First-principles data

compound & space group & case & theory & charge-state +1 formation energy (E$_{F}$ at the VB maximum) [eV] & charge-state 0 formation energy (E$_{F}$ at the VB maximum) [eV] \\
\hline
RbDyS2 & R-3m & interstitial Rb, in the growth that favours it most & r2SCAN+rVV10 with HSE06 band edges & 0.01 & 3.14 \\